First-principles data

Formula & Space group & Method & Atomic volume [A^3/atom] \\
\hline
ordered NbW$_{0.25}$Mo$_{0.75}$ & P4/mmm & r²SCAN & 16.7 \\